Computed values

Crystal; Symmetry; System; Functional; Remark; Result
cuprite (cuprous oxide); -; P = 8 GPa; r²SCAN; -; lowest ω_opt(Γ) (< 0 if imaginary) 65.50 cm⁻¹
ZnCdO₂; P4/mmm; uniaxial [001] strain of +3.6%, laterally clamped; MACE-MPA-0 (machine-learned potential); -; lowest ω_opt(Γ) (< 0 if imaginary) -170.1 cm⁻¹
Ge₅Si₃; Cm; -; HSE06; -; lowest ω_opt(Γ) (< 0 if imaginary) 76.59 cm⁻¹
Rb₂CuBr₃Cl; Amm2; -; r²SCAN; not the ground state; lowest ω_opt(Γ) (< 0 if imaginary) 41.68 cm⁻¹
Ni₃AgCu₂Al₂; Pmmm; -; GGA-PBEsol; -; lowest ω_opt(Γ) (< 0 if imaginary) 116.9 cm⁻¹
H-phase Ti₂AlN; -; biaxial ε∥ = -0.5%, (0001) plane; HSE06; -; lowest ω_opt(Γ) (< 0 if imaginary) 110.4 cm⁻¹
NbMoGe₂; Imm2; -; GGA-PBEsol; -; "lowest ω_opt(Γ) (< 0 if imaginary) 128.9 cm⁻¹; electron-phonon coupling parameter 0.446; electronic MFP λe (T = 300 K) 4.214 nm"
Ga₂AlP₂Sb; I-4m2; P = 1.5 GPa; r²SCAN; -; "lowest ω_opt(Γ) (< 0 if imaginary) 72.27 cm⁻¹; average lattice thermal conductivity at 300 K 24.06 W/(m·K); lattice contribution to the thermal conductivity normal to the c axis at 300 K 27.51 W/(m·K); κl,avg (300 K, no isotope scattering) 24.55 W/(m·K)"